{"compound": "TiW(100) (Fd-3m) [bcc (100)]/SiO2(001) (P41212) Schottky contact", "method": "r²SCAN+rVV10 with HSE06 band edges", "remark": "this method failed a lab check: a barrier's change between two metals on one substrate", "electron barrier [eV]": 2.99, "hole barrier [eV]": 4.57}
{"compound": "LaRh(010) (Cmcm)/BaO2(001) (I4/mmm) Schottky contact", "method": "r²SCAN+rVV10 with HSE06 band edges", "remark": "this method failed a lab check: a barrier's change between two metals on one substrate", "electron barrier [eV]": 0.436, "hole barrier [eV]": 3.42}
{"compound": "Sb in place of Si at the interface of C54-TiSi2(010) on Si(001)", "system": "1.35×10¹⁴ per cm²", "method": "HSE06", "remark": "an idealized interface; the same calculation in r2SCAN failed its lab check", "electron barrier [eV]": 0.26, "hole barrier [eV]": 0.89}
{"compound": "MoP/ZnO(0001)", "method": "r²SCAN with HSE06 band edges", "remark": "this method failed its lab check", "electron barrier [eV]": 0.97, "hole barrier [eV]": 1.53}
{"compound": "film of a-Ga0.6Si0.4O1.7 on GaN", "method": "r²SCAN with hybrid band edges", "remark": "a learned potential made the glass; this method failed a lab check: barrier for electrons", "electron barrier [eV]": 1.624}
{"compound": "Pnma Ru2Si(010) on C2/m SrBi2O4(100)", "method": "r²SCAN+rVV10 with HSE06 band edges", "remark": "this method failed a lab check: a barrier's change between two metals on one substrate", "electron barrier [eV]": 0.93, "hole barrier [eV]": 2.60}
{"compound": "PtSn2(111) (Fm-3m)/Bi2TeO6(010) (Cmce) Schottky contact", "method": "r²SCAN+rVV10 with HSE06 band edges", "remark": "this method failed a lab check: a barrier's change between two metals on one substrate", "electron barrier [eV]": 0.40, "hole barrier [eV]": 2.56}
{"compound": "Hf2Te(001) (C2/m)/AuI(001) (P42/ncm) Schottky contact", "method": "r²SCAN+rVV10 with HSE06 band edges", "remark": "this method failed a lab check: a barrier's change between two metals on one substrate", "electron barrier [eV]": 1.48, "hole barrier [eV]": 0.62}
{"compound": "PrPt2(110) (Fd-3m)/GaAs(110) (F-43m) Schottky contact", "method": "r²SCAN+rVV10 with HSE06 band edges", "remark": "this method failed a lab check: a barrier's change between two metals on one substrate; 4f levels left out", "electron barrier [eV]": 0.836, "hole barrier [eV]": 0.469}
{"compound": "NbTe2(10-1) (C2/m)/La2Hf2O7(110) (Fd-3m) Schottky contact", "method": "r²SCAN+rVV10 with HSE06 band edges", "remark": "this method failed a lab check: a barrier's change between two metals on one substrate", "electron barrier [eV]": 2.97, "hole barrier [eV]": 2.93}
{"compound": "Tm/AlAs(001)", "method": "r²SCAN with HSE06 band edges", "remark": "this method failed a lab check: a barrier's change between two contacts on one III–V crystal; this method failed a lab check: a barrier's change between two nitrides or other such compounds on Si or Ge; 4f levels left out", "electron barrier [eV]": 0.427, "hole barrier [eV]": 1.57}
{"compound": "MoP(10-11) (P-6m2)/AlPO4(0001) (P3121) Schottky contact", "method": "r²SCAN+rVV10 with HSE06 band edges", "remark": "this method failed a lab check: a barrier's change between two metals on one substrate", "electron barrier [eV]": 3.81, "hole barrier [eV]": 4.03}
{"compound": "Hf2Si/6H-SiC(000-1)", "method": "r²SCAN with HSE06 band edges", "remark": "this method failed its lab check", "electron barrier [eV]": 0.81, "hole barrier [eV]": 2.10}
{"compound": "Ni3Sn4(100) (C2/m)/MgSiAs2(110) (I-42d) Schottky contact", "method": "r²SCAN+rVV10 with HSE06 band edges", "remark": "this method failed a lab check: a barrier's change between two metals on one substrate", "electron barrier [eV]": 0.951, "hole barrier [eV]": 0.806}
{"compound": "Ti2GaN(0001) (P63/mmc)/4H SiC(10-10) Schottky contact", "method": "r²SCAN+rVV10 with HSE06 band edges", "remark": "this method failed a lab check: a barrier's change between two metals on one substrate", "electron barrier [eV]": 1.39, "hole barrier [eV]": 1.75}
{"compound": "PtTe(0001) (R-3m)/PtS(101) (P42/mmc) Schottky contact", "method": "r²SCAN+rVV10 with HSE06 band edges", "remark": "this method failed a lab check: a barrier's change between two metals on one substrate", "electron barrier [eV]": 0.81, "hole barrier [eV]": 0.75}
{"compound": "film of Rh(001) on scheelite-structured CaMoO4(001)", "method": "r²SCAN+rVV10 with HSE06 band edges", "electron barrier [eV]": 1.03}
{"compound": "Pt(100) (Fm-3m)/TaON(111) (P21/c) Schottky contact", "method": "r²SCAN+rVV10 with HSE06 band edges", "remark": "this method failed a lab check: a barrier's change between two metals on one substrate", "electron barrier [eV]": 0.901, "hole barrier [eV]": 2.18}
{"compound": "Re(10-11) (P63/mmc)/ZnS(110) (F-43m) Schottky contact", "method": "r²SCAN+rVV10 with HSE06 band edges", "remark": "this method failed a lab check: a barrier's change between two metals on one substrate", "electron barrier [eV]": 0.68, "hole barrier [eV]": 2.72}
{"compound": "Pm-3m CuAu3(100) on P42/nmc ZrO2(001)", "method": "r²SCAN+rVV10 with HSE06 band edges", "remark": "this method failed a lab check: a barrier's change between two metals on one substrate", "electron barrier [eV]": 1.42, "hole barrier [eV]": 4.27}
{"compound": "Ir/BeTe(110)", "method": "r²SCAN with HSE06 band edges", "remark": "this method failed a lab check: a barrier's change between two contacts on one III–V crystal; this method failed a lab check: a barrier's change between two nitrides or other such compounds on Si or Ge", "electron barrier [eV]": 1.44, "hole barrier [eV]": 0.973}
{"compound": "YSb(100) (Fm-3m)/PrOI(001) (P4/nmm) Schottky contact", "method": "r²SCAN+rVV10 with HSE06 band edges", "remark": "this method failed a lab check: a barrier's change between two metals on one substrate; 4f levels left out", "electron barrier [eV]": 1.28, "hole barrier [eV]": 3.05}
{"compound": "1L ZrS2/Co(0001) interface", "method": "r²SCAN+rVV10 with HSE06 band edges", "remark": "this method failed a lab check: a barrier's change between two contacts, against spectra", "electron barrier [eV]": 0.40, "hole barrier [eV]": 1.586}
{"compound": "Fe(110) (Im-3m)/ScF3(110) (Pm-3m) Schottky contact", "method": "r²SCAN+rVV10 with HSE06 band edges", "remark": "this method failed a lab check: a barrier's change between two metals on one substrate", "electron barrier [eV]": 2.32, "hole barrier [eV]": 6.47}
{"compound": "GdSi/Si(110)", "method": "r²SCAN with HSE06 band edges", "remark": "4f levels left out", "electron barrier [eV]": 0.468, "hole barrier [eV]": 0.651}
{"compound": "Ir/GaAs(100)", "expt.": "Ir on GaAs: Schottky barrier for electrons 0.91 eV (300 K, n-type, highest reported value)", "method": "r²SCAN with HSE06 band edges", "remark": "this method failed a lab check: a barrier's change between two contacts on one III–V crystal; this method failed a lab check: a barrier's change between two nitrides or other such compounds on Si or Ge", "electron barrier [eV]": 0.742, "hole barrier [eV]": 0.483}
{"compound": "RhO2/BAs(001)", "method": "r²SCAN with HSE06 band edges", "remark": "this method failed its lab check", "electron barrier [eV]": 1.72, "hole barrier [eV]": 0.04}
{"compound": "Ru5Si3(010) (Pbam)/MgO(100) (Fm-3m) Schottky contact", "method": "r²SCAN+rVV10 with HSE06 band edges", "remark": "this method failed a lab check: a barrier's change between two metals on one substrate", "electron barrier [eV]": 3.17, "hole barrier [eV]": 3.52}
{"compound": "LiGa(111) (Fd-3m)/Ge2Sb2Te5(0001) (P-3m1) Schottky contact", "method": "r²SCAN+rVV10 with HSE06 band edges", "remark": "this method failed a lab check: a barrier's change between two metals on one substrate", "electron barrier [eV]": -0.205, "hole barrier [eV]": 0.538}
{"compound": "Si(111)/NiSi(100) heterointerface with B atoms occupying Si sites", "system": "1.3×10¹⁴/cm²", "method": "r²SCAN", "remark": "a nearly equal site gives another shift; an idealized interface; this method failed its lab check", "electron barrier [eV]": 0.36, "hole barrier [eV]": 0.41}
{"compound": "1L ZrS3/Pd(110) interface", "method": "r²SCAN+rVV10 with HSE06 band edges", "remark": "the sheet didn't stay whole; this method failed a lab check: a barrier's change between two contacts, against spectra", "electron barrier [eV]": 0.492, "hole barrier [eV]": 1.53}
{"compound": "film of Hf(0001) on HfO2(−111) (baddeleyite type)", "expt.": "Hf on HfO2: Schottky barrier for electrons 2.15 eV (passive film grown on the metal, in electrolyte, internal photoemission)", "method": "r²SCAN+rVV10 with HSE06 band edges", "electron barrier [eV]": 1.45}